First-principles data

O₆TiV₂ (space group P4₂/mnm) by r²SCAN => unit cell volume 179.6 Å³, number of atoms in the cell 18
CN₃Ta₄ (space group P2/m) by r2SCAN+SOC => cell volume (8 atoms) 85.44 Å³
Zr2TiMnAl3 (space group P6mm) by r²SCAN (remark: doubtful) => cell volume (7 atoms) 123.6 Å³
ordered Cd₀.₈Hg₀.₂Te (space group R3m) by MACE-MPA-0 (machine-learned potential) => unit cell volume (hexagonal axes) 1106 Å³, number of atoms in the cell 30
c-boron nitride by r2SCAN+D3(BJ) => cell volume (Z = 4) 46.85 Å³
SrO2 (space group Cmcm) by PBEsol => volume of the conventional unit cell 204.3 Å³, number of atoms in the cell 12
CsCuO₃Te (space group P2₁/m) by r²SCAN => conventional cell volume 254.2 Å³, number of atoms in the cell 12
ordered HgSe₀.₅Te₀.₅ (space group R3m) by Stillinger-Weber (force field) => cell volume (hexagonal axes, 12 atoms) 370.0 Å³, volume per atom 30.84 Å³